Simulation summary

At the r²SCAN level, In$_5$LaMg (space group #123) shows an absolute value of eQV_zz/h at the magnesium nucleus of 1.82 MHz and a highest Mg NQR frequency of 0.545 MHz.
At the r²SCAN level, AlBa$_2$Ge (space group #38) shows an absolute value of eQV_zz/h at the germanium nucleus of 14.7 MHz and a highest Ge NQR frequency of 2.36 MHz.
According to r²SCAN, BaPdSn (space group #14) has an absolute value of eQV_zz/h at the palladium nucleus of 213 MHz, a highest Pd NQR frequency of 62.7 MHz, a zz component of the Sn electric-field-gradient tensor in its principal axis system of 15.0 ×10²¹ V/m² and a quadrupole asymmetry parameter for tin of 0.79.
According to r²SCAN, AgOSY (space group #166) has an absolute value of eQV_zz/h at the oxygen nucleus of 1.27 MHz, a highest O NQR frequency of 0.380 MHz, a zz component of the S electric-field-gradient tensor in its principal axis system of 5.57 ×10²¹ V/m², a quadrupole asymmetry parameter for sulfur of 0.00, an absolute value of eQV_zz/h at the sulfur nucleus of 9.35 MHz and a highest S NQR frequency of 4.67 MHz.
At the r2SCAN+rVV10 level, PaS$_6$ScSr$_2$ (space group #14) shows an absolute value of eQV_zz/h at the scandium nucleus of 4.66 MHz, a highest Sc NQR frequency of 0.994 MHz, a zz component of the Pa electric-field-gradient tensor in its principal axis system of 6.52 ×10²¹ V/m² and a quadrupole asymmetry parameter for protactinium of 0.94.
At the r²SCAN level, GeRu$_4$Zn$_2$Zr (space group #123) shows an absolute value of eQV_zz/h at the ruthenium nucleus of 20.3 MHz, a highest Ru NQR frequency of 6.01 MHz, a zz component of the Ge electric-field-gradient tensor in its principal axis system of 1.78 ×10²¹ V/m², a quadrupole asymmetry parameter for germanium of 0.00, an absolute value of eQV_zz/h at the germanium nucleus of 8.45 MHz and a highest Ge NQR frequency of 1.41 MHz.
At the r²SCAN level, B$_2$GeTa$_4$W (space group #140) shows an absolute value of eQV_zz/h at the boron nucleus of 0.701 MHz and a highest B NQR frequency of 0.351 MHz.
According to r2SCAN+rVV10, AlLiSb$_2$Sr (space group #156) has an absolute value of eQV_zz/h at the strontium nucleus of 1.89 MHz, a highest Sr NQR frequency of 0.315 MHz, a zz component of the Al electric-field-gradient tensor in its principal axis system of -1.72 ×10²¹ V/m², a quadrupole asymmetry parameter for aluminum of 0.00, an absolute value of eQV_zz/h at the aluminum nucleus of 6.10 MHz and a highest Al NQR frequency of 1.83 MHz.